Calculated properties

When BeGeCl₄ (Cmcm, no. 63) is calculated with r²SCAN+rVV10, the electron mass within layers is 0.56 m_e, the electron density of states mass is 2.6 m_e, the effective density of conduction states at 300 K is 1.1e+20 per cm³, the distance to the next conduction band is 0.00 eV, the hole mass is 1.1 m_e and the hole mass within layers is 0.78 m_e. When monoclinic FeAsO₄ (P2₁/c, no. 14) is calculated with r²SCAN+U, the gap slope with pressure is -3.1 meV/GPa, the calculated gap slope with log volume is 0.25 eV, the calculated least direct gap slope with log volume is 0.33 eV, the log moment slope with log volume is 0.02 and the hydrostatic bulk modulus is 77.9 GPa. We ran hybrid DFT (HSE06) on CuCoV4O12 (P1) and found that its sizes of the largest moments within atomic spheres (Co) is 2.58 μB and its sizes of the largest moments within atomic spheres (Cu) is 0.78 μB. We ran DFT (r2SCAN) on Hf₄Cu₂S (C2/m, no. 12) and found that its interband ε2 (3 eV) is 11 and its interband ε2 (5 eV) is 8.6. We ran r²SCAN+rVV10 on CaAu₂Sb₂ (P2₁/m, no. 11) and found that its unscreened plasma energy of free electrons is 2.97 eV, its least unscreened plasma energy over polarisations is 1.66 eV, its lowest plasmon is 12.48 eV, its sunlight absorbed by an opaque piece is 46 %, its daylight through a 10 nm film is 21 % and its width of hyperbolic range is 0.00 eV. When the O self-interstitial in columbite-type MgV₂O₆ is calculated with r²SCAN with HSE06 band edges (remark: further charges may be stable), the unpaired electrons (charge +2) is 0.00, the unpaired electrons (charge +1) is 1 and the unpaired electrons (charge 0) is 0.00. We ran DFT (r2SCAN) on baddeleyite-type NbON and found that its field gradient Vzz (Nb) is -5.01 ×10²¹ V/m², its field gradient's asymmetry (Nb) is 0.86, its quadrupole coupling size (Nb) is 38.8 MHz, its highest NQR line (Nb) is 6.05 MHz, its field gradient Vzz (O) is -2.79 ×10²¹ V/m² and its field gradient's asymmetry (O) is 0.94. We ran MS1 on orthorhombic ZnSiN₂ (Pna2₁, no. 33) (applied [001]–[100] shear of +1.8%) and found that its shear stress is 1.713 GPa.